Task: estimate the AMSET without the carriers' screening of phonons (r2SCAN's bands fitted to HSE06's, with spin-orbit coupling) result for TlScSe2 (space group R-3m) (temperature: 300, bands: hse06, carriers: electrons, doping: 19).
Answer: electron mobility at room temperature (AMSET) 15 cm2/V·s, AMSET electron mobility along the second-best axis at room temperature 13 cm2/V·s, POP share of the total electron scattering rate at room temperature (pure crystal) 96 %, inverse electron lifetime due to polar phonons in the impurity-free crystal at room temperature 133.4 per ps, electron drift mobility μ computed using AMSET at a carrier density of 10¹⁹ cm⁻³ and 300 K 14 cm2/V·s and electrical conductivity at an electron concentration of 10¹⁹ cm⁻³ and 300 K (AMSET) 22 S/cm